W₂Ta₂Cu₂O₁₁Te₂ (space group I4/mmm, tetragonal)
functional: DFT (r2SCAN)
unit cell volume: 644.9 Å³
number of formula units Z: 2
volume per atom: 16.97 Å³

Zn₂Hg₃Mg₂S₇ (space group R3m, rhombohedral)
functional: SevenNet-0 (machine-learned potential)
unit cell volume (hexagonal axes, Z = 3): 1003 Å³
volume per atom: 23.89 Å³

Ba2FePaO6 (space group Fm-3m)
functional: r²SCAN+U
conventional cell volume (40 atoms): 598.8 Å³

manganese sulfide (space group P6₃/mmc, hexagonal)
functional: DFT-PBE
volume of the unit cell: 64.41 Å³
number of formula units Z: 2
volume per atom: 16.10 Å³

BaSr3O3 (space group R3m)
functional: MACE-MPA-0+D3(BJ) (machine-learned potential)
unit-cell volume (hexagonal axes, 21 atoms): 585.3 Å³

AlRu₄Nb₃ (space group Cmmm, orthorhombic)
functional: SOGGA
unit cell volume: 235.9 Å³
number of atoms in the cell: 16

C6H12O6 (space group P-1)
functional: r²SCAN+rVV10
conventional cell volume (48 atoms): 360.5 Å³

defect chalcopyrite cadmium indium telluride (space group I-4, tetragonal)
functional: MACE-MPA-0 (machine-learned potential)
unit cell volume (Z = 2): 519.9 Å³
volume per atom: 37.14 Å³

GaCoHf (space group P-62m, hexagonal)
functional: PET-OMat-S (machine-learned potential)
conventional cell volume: 137.3 Å³
number of formula units Z: 3

FeCo₃ (space group Pm-3m, cubic)
functional: DFT-PBEsol
volume of the unit cell: 42.26 Å³
number of atoms in the cell: 4
volume per atom: 10.57 Å³

Os₄Si₃Ge₃ (space group C222, orthorhombic)
functional: DFT (r2SCAN)
cell volume: 592.0 Å³
number of formula units Z: 4

HfMoGe4 (space group C2/m)
functional: HISS
unit cell volume (Z = 2): 192.9 Å³
volume per atom: 16.08 Å³

Zr₂SeS₂ (space group C2/m, monoclinic)
functional: DFT (r2SCAN)
cell volume V: 430.2 Å³
number of formula units Z: 4

LuYLaF₃Br₆ (space group Cm, monoclinic)
functional: rev-vdW-DF2
cell volume V (24 atoms): 702.0 Å³
volume per atom: 29.25 Å³

BiMnSbTe₄ (space group R3m, rhombohedral)
functional: PBE+D3(BJ)
cell volume V (hexagonal axes): 625.1 Å³
number of atoms in the cell: 21

ZnSnSSe (space group P3m1, trigonal)
functional: DFT-PBE
unit-cell volume: 114.6 Å³
number of atoms in the cell: 4

TaPd2Au (space group R-3m)
functional: DFT-PBEsol
unit-cell volume (hexagonal axes, 12 atoms): 191.1 Å³

Bi₃GaAl₂Cd₃Te₃ (space group Cm, monoclinic)
functional: DFT (r2SCAN)
unit cell volume (24 atoms): 806.3 Å³
volume per atom: 33.59 Å³

GeSi2N4 (space group Pm)
functional: PET-OMat-S (machine-learned potential)
cell volume V (Z = 2): 158.0 Å³

CoHfLiGe (space group F-43m, cubic)
functional: hybrid DFT (HSE06)
conventional cell volume (16 atoms): 209.9 Å³

Ru₂MoTi (space group Cmcm, orthorhombic)
functional: DFT-PBEsol
cell volume V (Z = 4): 228.6 Å³

Ga₂ZnCuLa (space group I-4m2, tetragonal)
functional: DFT-PBEsol
conventional cell volume (10 atoms): 184.0 Å³

AgPd₂Mg (space group P4/mmm, tetragonal)
functional: optB88-vdW
unit cell volume (Z = 1): 65.03 Å³
volume per atom: 16.26 Å³

monoclinic hafnium oxide (space group P2₁/c, monoclinic)
functional: PET-OMat-S (machine-learned potential)
unit cell volume: 140.1 Å³
number of atoms in the cell: 12